Calculated properties

hcp Mn (P63/mmc) by MEAM (force field) -> unit cell volume (2 atoms) 24.95 Å³, volume per atom 12.48 Å³
tetragonal magnesium palladium antimonide MgPd$_2$Sb (I4/mmm, no. 139) by DFT (r2SCAN) -> unit cell volume (Z = 4) 273.8 Å³
orthorhombic HfSi$_3$O$_8$ (Fmm2, no. 42) by DFT (PBE) -> unit cell volume 987.5 Å³, number of formula units Z 4, volume per atom 20.57 Å³
monoclinic GeSSe (Cc, no. 9) by DFT (PBE) -> unit cell volume 329.2 Å³, number of atoms in the cell 12